{"formula": "TaCo4Al3", "sg": "I4/mmm, No. 139", "xc": "r²SCAN", "formation energy from the elements [eV atom⁻¹]": -0.49}
{"formula": "Ca2As3", "sg": "P2/c, No. 13", "xc": "r²SCAN", "E_hull [meV per atom]": 7, "cohesive energy of the solid [eV atom⁻¹]": 3.59, "ρ [g/cm³]": 4.21}
{"formula": "V12CoGe3", "sg": "Pmmm", "xc": "r²SCAN", "formation energy from the elements [eV atom⁻¹]": -0.32}
{"formula": "TiTaO4", "sg": "P-421m, No. 113", "case": "temperature: 300", "xc": "Boltzmann equation in r2SCAN+U", "mean relative phonon linewidth at 300 K (BTE, r2SCAN+U) [%]": 1.85, "relative contribution of phonon coherences to the lattice thermal conductivity at 300 K (BTE, r2SCAN+U) [%]": 4.06}
{"formula": "FeC6Sn2N6", "sg": "P-3", "xc": "HSE06", "theoretical lowest direct band-gap energy E_dir [eV]": 4.790}
{"formula": "GdPdBi", "sg": "F-43m, No. 216", "xc": "GGA-PBE", "G (polycrystalline average) [GPa]": 34.9, "aggregate Young's modulus [GPa]": 90.5, "Poisson coefficient ν in the isotropic approximation": 0.298, "single-crystal elastic constant C11 [GPa]": 121, "single-crystal elastic constant C12 [GPa]": 51.7, "single-crystal elastic constant C13 [GPa]": 51.7, "measured": "Young's modulus 102 GPa (half-Heusler, polycrystal, PEM)"}
{"formula": "LiCe3S6", "sg": "Cmc21, No. 36", "xc": "r²SCAN", "net spin moment [μB/atom]": 0.00}
{"formula": "CaNiGe2", "sg": "Cmcm, No. 63", "xc": "r²SCAN", "incompressibility [GPa]": 85}
{"formula": "cobalt metastannate (CoSnO3)", "sg": "R-3, No. 148", "xc": "HSE06", "lowest Γ-point phonon frequency excluding acoustic modes (imaginary reported as negative) [cm-1]": 137.2}
{"formula": "SrLaIr2Ga2", "sg": "P-3m1, No. 164", "xc": "r²SCAN", "nearest-neighbour Ir–Ga distance [Å]": 2.48, "nearest-neighbour La–Ir distance [Å]": 3.16, "nearest-neighbour Sr–Ga distance [Å]": 3.32}
{"formula": "KCdAs", "sg": "P4/nmm, No. 129", "xc": "r²SCAN", "lowest Γ-point phonon frequency excluding acoustic modes (imaginary reported as negative) [cm-1]": 68.54, "κ_l,avg (300 K) [W/m·K]": 1.828, "lattice thermal conductivity perpendicular to the c axis at 300 K [W/m·K]": 2.217, "lattice contribution to the c-axis thermal conductivity at 300 K [W/m·K]": 1.051, "directionally averaged lattice thermal conductivity at 300 K without isotope scattering [W/m·K]": 1.839}
{"formula": "MgRh2Al", "sg": "P4/mmm, No. 123", "xc": "r²SCAN", "unscreened Drude plasma energy [eV]": 6.15, "lowest principal unscreened plasma frequency [eV]": 5.91, "energy of the lowest plasmon mode [eV]": 18.63, "−ε_1/ε_2 at 633 nm": 0.24, "solar absorptance α_s (opaque) [%]": 39, "fraction of daylight transmitted by a 10-nm-thick film [%]": 31}
{"formula": "europium disilicide (EuSi2)", "sg": "P6/mmm, No. 191", "xc": "HSE06", "remark": "not the ground state; doubtful: it relaxed to a cell whose proportions differ from the given one's by over 8%", "lowest Γ-point phonon frequency excluding acoustic modes (imaginary reported as negative) [cm-1]": -97.29}
{"formula": "diyttrium carbide (Y2C)", "sg": "Cmcm, No. 63", "xc": "HSE06", "remark": "doubtful: it includes the strain energy of another functional's geometry", "formation energy from the elements [eV atom⁻¹]": -0.33}
{"formula": "NaVS2", "sg": "R3m", "xc": "r²SCAN", "E_hull [meV per atom]": 20, "cohesive energy of the solid [eV atom⁻¹]": 4.22, "ρ [g/cm³]": 3.15}
{"formula": "Ba3Sc4O9", "sg": "R-3, No. 148", "case": "at 300 K", "xc": "r²SCAN", "upper cut-off frequency enclosing 50% of the integrated spectral thermal conductivity κ(ω) for 100 nm grains [cm-1]": 113, "upper cut-off frequency enclosing 90% of the integrated spectral thermal conductivity κ(ω) for 100 nm grains [cm-1]": 336}